First-principles data

trigonal SnSiO4 (space group P3121, #152) | DFT (r2SCAN) | compression modulus 28 GPa
tetragonal MnFeNi6 (space group P4/mmm, #123) | DFT (r2SCAN) | compression modulus 201 GPa
orthorhombic TiRu2RhAl2 (space group Cmmm, #65) | MACE-MPA-0 (machine-learned potential) | compression modulus 223 GPa
trigonal CdSb4Te7 (space group P-3m1, #164) | r2SCAN+D4 | compression modulus 31 GPa
orthorhombic TiV2TaC4 (space group Pmm2, #25) | PET-OMAD-S (machine-learned potential) | compression modulus 281 GPa
rhombohedral Ti8C5 (space group R-3m, #166) | DFT (r2SCAN) | compression modulus 164 GPa
orthorhombic La2Ga4O9 (space group Pbam, #55) | DFT (r2SCAN) | compression modulus 119 GPa
tetragonal Ta8Si3Ge (space group P422, #89) | MACE-MPA-0 (machine-learned potential) | compression modulus 242 GPa
La3Rh2PtSn3 (space group P-62m) | DFT (r2SCAN) | compression modulus 101 GPa
orthorhombic Cs2Na2ZrSe4 (space group C222, #21) | SevenNet-0+D3(BJ) (machine-learned potential) | compression modulus 15 GPa
monoclinic NaH3Se2O6 (space group P21/c, #14) | r2SCAN+rVV10 | compression modulus 28 GPa
monoclinic NdEr3S6 (space group P21/m, #11) | DFT (r2SCAN) | compression modulus 80 GPa
monoclinic GaAsO4 (space group P21/c, #14) | SevenNet-l3i5 (machine-learned potential) | compression modulus 182 GPa
tetragonal CeNi9Si2 (space group I41/amd, #141) | DFT (r2SCAN) | compression modulus 193 GPa
rhombohedral La6AsO12 (space group R-3, #148) | DFT (r2SCAN) | compression modulus 122 GPa
Sc5Si2Sb (space group I4/mcm) | DFT (r2SCAN) | compression modulus 86 GPa
tetragonal Sr5Zn (space group P4/mmm, #123) | DFT (r2SCAN) | compression modulus 15 GPa
Co6Al19 (space group C2/m) | DFT (r2SCAN) | compression modulus 129 GPa
triclinic C10H10BrO5P (space group P-1, #2) | r2SCAN+rVV10 | compression modulus 18 GPa
rhombohedral CdMnO3 (space group R-3c, #167) | r2SCAN+U | compression modulus 205 GPa
Hf8CN (space group Fm-3m) | hybrid DFT (HSE06) | compression modulus 141 GPa
NaSr3Y(PO4)3F (space group P-3) | DFT (r2SCAN) | compression modulus 82 GPa
hexagonal RhB (space group P-6m2, #187) | DFT (r2SCAN) | compression modulus 284 GPa
cubic TiRhBi (space group F-43m, #216) | DFT (r2SCAN) | compression modulus 138 GPa
trigonal Y3Cu2Ga (space group P-3m1, #164) | DFT (r2SCAN) | compression modulus 73 GPa
monoclinic Bi2NiMnO6 (space group C2/c, #15) | r2SCAN+U | compression modulus 137 GPa
tetragonal V2CrNi (space group P42/mmc, #131) | DFT (r2SCAN) | compression modulus 186 GPa
ScIrCo2 (space group P4/mmm) | MACE-MPA-0 (machine-learned potential) | compression modulus 155 GPa
triclinic Zr7N8 (space group P-1, #2) | DFT (r2SCAN) | compression modulus 234 GPa
rhombohedral Sc4NiRh2Pt (space group R-3m, #166) | DFT (r2SCAN) | compression modulus 140 GPa
monoclinic Na2AgF6 (space group P21/c, #14) | DFT (r2SCAN) | compression modulus 20 GPa
Ir4ZnAl3 (space group Pmmm) | DFT (r2SCAN) | compression modulus 247 GPa